Simulation summary

According to r2SCAN+rVV10, RbAgCeCl6 (P-31c, No. 163) has a unit cell volume of 586.6 Å³ and a number of atoms in the cell of 18.
At the DFT (PBEsol) level, CdZn3S3Te (Imm2, No. 44) shows a cell volume V of 723.8 Å³, a number of formula units Z of 4 and a volume per atom of 22.62 Å³.
At the DFT (PBEsol) level, CoAuAl (F-43m) (remark: not the ground state) shows a cell volume (Z = 4) of 199.4 Å³.
At the r2SCAN+rVV10 level, CdZn2Se3 (Cc, No. 9) shows a unit cell volume (24 atoms) of 581.8 Å³.
At the DFT-LDA level, nickel germanide (P213, No. 198) shows a conventional cell volume of 97.58 Å³ and a number of atoms in the cell of 8.
At the MACE-MPA-0+D3(BJ) (machine-learned potential) level, InAl5N6 (R32, No. 155) shows a cell volume V (hexagonal axes) of 380.1 Å³ and a number of formula units Z of 3.
At the r2SCAN meta-GGA level, Sr4In2Zn6Sn3Ge5 (Fmm2, No. 42) shows a unit cell volume of 1850 Å³ and a number of atoms in the cell of 80.
According to r2SCAN meta-GGA, magnesium nitride (P63/mmc, No. 194) has a unit-cell volume of 125.1 Å³, a number of formula units Z of 2 and a volume per atom of 12.51 Å³.
At the SCAN level, Hf2AgCd (P4mm, No. 99) shows a unit cell volume of 79.70 Å³ and a number of formula units Z of 1.
According to DFT (PBEsol), MgZn3O4 (Cm, No. 8) has a volume of the unit cell of 189.7 Å³ and a number of atoms in the cell of 16.
At the HSE06 hybrid DFT level, strontium magnesium fluoride (P21, No. 4) shows a unit cell volume of 968.4 Å³, a number of atoms in the cell of 72 and a volume per atom of 13.45 Å³.
According to HSE12s, Co3Nb2O8 (P-1, No. 2) has a cell volume (13 atoms) of 142.9 Å³ and a volume per atom of 10.99 Å³.
According to DFT-LDA, InAsAl2N4 (P-42m, No. 111) has a conventional cell volume of 99.69 Å³, a number of atoms in the cell of 8 and a volume per atom of 12.46 Å³.
According to r2SCAN+U, Pb2VTcO6 (P4/mbm, No. 127) has a cell volume V of 244.2 Å³ and a number of atoms in the cell of 20.
At the PET-OMat-S (machine-learned potential) level, Nb6Pt3CuNi2 (C2/m) shows a unit-cell volume of 374.9 Å³ and a number of atoms in the cell of 24.
According to DFT-LDA, AlBN2 (R3m) has a cell volume (hexagonal axes) of 96.40 Å³ and a number of formula units Z of 3.
According to r2SCAN+rVV10, LiCaBiSe3 (Cm) has a unit-cell volume (Z = 2) of 297.8 Å³ and a volume per atom of 24.82 Å³.
According to HISS, Sc2ZrN2 (Immm) has a conventional cell volume of 139.8 Å³, a number of atoms in the cell of 10 and a volume per atom of 13.98 Å³.
According to HSE06 hybrid DFT, In4AlAs3Sb2 (R3m, No. 160) has a volume of the conventional unit cell (hexagonal axes) of 896.6 Å³, a number of formula units Z of 3 and a volume per atom of 29.89 Å³.
At the DFT (PBE) level, NbWO5 (I4mm) shows a cell volume of 260.3 Å³, a number of atoms in the cell of 14 and a volume per atom of 18.60 Å³.
According to DFT (PBEsol), Na2Li2OS (R3m, No. 160) has a unit-cell volume (hexagonal axes) of 275.2 Å³ and a number of atoms in the cell of 18.
At the vdW-DF2 level, Hf3Rh3Ni2B (P-62m, No. 189) shows a unit cell volume (Z = 1) of 137.8 Å³ and a volume per atom of 15.31 Å³.
At the HSE06 hybrid DFT level, Ti2ScN (R-3m, No. 166) shows a volume of the unit cell (hexagonal axes) of 178.3 Å³ and a number of atoms in the cell of 12.
According to DFT (PBE), Ge3As4 (P-43m, No. 215) has a cell volume (Z = 1) of 168.5 Å³.
At the r2SCAN+rVV10 level, cubic BaNbO3 shows a cell volume V (5 atoms) of 70.27 Å³.
According to DFT (PBE), HfVN2 (P-6m2, No. 187) has a cell volume (Z = 1) of 40.93 Å³.
According to r2SCAN meta-GGA, Li3Nd2YSe6 (C2/m, No. 12) has a unit cell volume (Z = 2) of 585.6 Å³ and a volume per atom of 24.40 Å³.
At the HSE06+D3 level, C14 YOs2 shows a conventional cell volume (Z = 4) of 205.4 Å³ and a volume per atom of 17.12 Å³.
According to r2SCANh, LiFeTiO4 (Imma, No. 74) has a cell volume (Z = 4) of 292.3 Å³.
At the r2SCAN meta-GGA level, zincblende cadmium selenide (F-43m, No. 216) shows a cell volume V of 231.3 Å³ and a number of formula units Z of 4.
At the r2SCAN meta-GGA level, ReMnIr6 (P4/mmm, No. 123) shows a volume of the unit cell (Z = 1) of 113.2 Å³.
At the HSE06 hybrid DFT level, Pb3Ge2S2Se3 (R3m, No. 160) shows a unit cell volume (hexagonal axes) of 771.9 Å³ and a number of formula units Z of 3.